First-principles data

We ran r2SCAN+U on monoclinic O12 S3 V2 (space group P2_1/c) and found that its conventional cell volume is 838.4 Å³, its number of atoms in the cell is 68 and its volume per atom is 12.33 Å³.

We ran AM05 on trigonal Be2 Bi2 Li1 Na1 (space group P-3m1) and found that its conventional cell volume is 125.5 Å³, its number of formula units Z is 1 and its volume per atom is 20.92 Å³.